First-principles data

Calculations on WMoO6 (Cmm2) with PET-OMAD-S (machine-learned potential) yield a volume of the conventional unit cell of 446.9 Å³, a number of formula units Z of 4 and a volume per atom of 13.96 Å³.
Calculations on CrPt2Pd (P4/mmm) with vdW-DF-cx yield a volume of the unit cell (4 atoms) of 57.50 Å³ and a volume per atom of 14.37 Å³.
With DFT (r2SCAN), we obtain for TaVRuGa (F-43m) a unit cell volume (16 atoms) of 238.7 Å³.
Calculations on CuHg2AlS4 (I-4) with rev-vdW-DF2 yield a volume of the conventional unit cell (16 atoms) of 357.5 Å³.
With DFT (PBE), we obtain for Ag2FBr (P4/nmm) (remark: doubtful) a conventional cell volume (Z = 2) of 169.4 Å³.
With optB88-vdW, we obtain for RbScO2 (R-3m) a unit cell volume (hexagonal axes) of 177.7 Å³ and a number of atoms in the cell of 12.
Calculations on In2Al2As3Bi (R3m) with PET-MAD-S 1.6 (machine-learned potential) yield a volume of the conventional unit cell (hexagonal axes) of 662.9 Å³ and a number of atoms in the cell of 24.
With HSE06+D3, we obtain for C4H9NO2Se (P-1) a unit cell volume (34 atoms) of 306.7 Å³.